Crystal & Space group & Theory & Result \\
\hline
MgGa$_2$P$_2$ & P6$_3$/mmc & r2SCAN & resistivity–mean free path product along the worst axis 164 ×10⁻¹⁶ Ω m² \\
Sr$_8$IrAg$_2$ & C2/m & r2SCAN+rVV10 & resistivity–mean free path product along the worst axis 61.4 ×10⁻¹⁶ Ω m²; spin polarisation of the current -16 % \\
Mg$_4$Pd$_2$Zn & P4/mmm & r2SCAN & resistivity–mean free path product along the worst axis 13.3 ×10⁻¹⁶ Ω m² \\
Mg$_2$NiPd$_9$ & P4/mmm & r2SCAN & resistivity–mean free path product along the worst axis 12.9 ×10⁻¹⁶ Ω m²; spin polarisation of the current 24 % \\
Ca$_3$CuGa$_3$Si$_2$ & P$\bar{6}$2m & r2SCAN & resistivity–mean free path product along the worst axis 36.1 ×10⁻¹⁶ Ω m² \\
Zr$_3$Co$_2$Ru & P4/mmm & r2SCAN & resistivity–mean free path product along the worst axis 18.5 ×10⁻¹⁶ Ω m²; spin polarisation of the current 15 % \\
BaAuTe$_2$ & I$\bar{4}$2d & r2SCAN+rVV10 & resistivity–mean free path product along the worst axis 403 ×10⁻¹⁶ Ω m² \\
Sc$_2$PS & R$\bar{3}$m & r2SCAN & resistivity–mean free path product along the worst axis 15.7 ×10⁻¹⁶ Ω m² \\